When NbSb4 (C2/c) is calculated with r²SCAN, the unit cell volume is 566.0 Å³ and the number of formula units Z is 4.
We ran PBE+D3(BJ) on AgInBr2I2 (P2/m) and found that its unit cell volume is 192.8 Å³ and its number of atoms in the cell is 6.
We ran r²SCAN on NaCuMn2Se3 (Cmcm) and found that its unit cell volume is 622.2 Å³ and its number of formula units Z is 4.
When Ru3ZnSiGe (I4/mmm) is calculated with r2SCAN+SOC, the unit cell volume is 314.8 Å³ and the number of atoms in the cell is 24.
We ran r2SCAN+rVV10 on EuTiW17S35 (P3m1) and found that its unit cell volume is 990.4 Å³ and its number of atoms in the cell is 54.
We ran PET-MAD-S 1.6 (machine-learned potential) on GaAlAsSb (Cm) and found that its unit cell volume is 168.6 Å³ and its number of atoms in the cell is 8.
We ran r2SCAN+D3(BJ) on Pd2Si (Immm) and found that its unit cell volume (6 atoms) is 82.44 Å³.
We ran r2SCAN+U on K4Ni3O7 (C2) and found that its unit cell volume (28 atoms) is 459.8 Å³ and its volume per atom is 16.42 Å³.
We ran revPBE on ilmenite-type MnTiO3 and found that its unit cell volume (hexagonal axes, Z = 6) is 335.7 Å³.
When Sc2Ag2Cu2CdIn (P-4m2) is calculated with r2SCAN+SOC, the unit cell volume is 140.6 Å³ and the number of atoms in the cell is 8.
We ran r²SCAN on InV4NiSe8 (F-43m) (remark: doubtful) and found that its unit cell volume (56 atoms) is 1184 Å³.
We ran mBEEF on BaBiSeS (R3m) and found that its unit cell volume (hexagonal axes) is 370.9 Å³ and its number of formula units Z is 3.
When Ga2Al2N3P (Pmm2) is calculated with r²SCAN, the unit cell volume (8 atoms) is 102.5 Å³.
We ran PBE+D3(BJ)+U on Li4Zn3CdAs4 (P-43m) and found that its unit cell volume is 207.5 Å³ and its number of atoms in the cell is 12.
We ran MEAM (force field) on Co7Cu (C2/m) and found that its unit cell volume (Z = 2) is 179.6 Å³.
When MnRuO4 (Cmmm) is calculated with r²SCAN, the unit cell volume (Z = 2) is 118.9 Å³.